1. Cu4 S3 Te1 Ti1 in Cm, #8: PET-OMAD-S (machine-learned potential) shear modulus (VRH average) 34.52 GPa, Young's modulus (Voigt–Reuss–Hill average) 90.18 GPa, ω$_{max}$(Γ) of the simulation cell 440.4 1/cm, energy of mixing ΔE$_{mix}$ (reference states: Cu$_4$TiS$_4$ and Cu$_4$TiTe$_4$, both in space group I$\bar{4}$2m) 13.91 meV per atom, polycrystalline Poisson's ratio ν (Hill average) 0.306, isotropic aggregate V$_P$ 4.796 km/s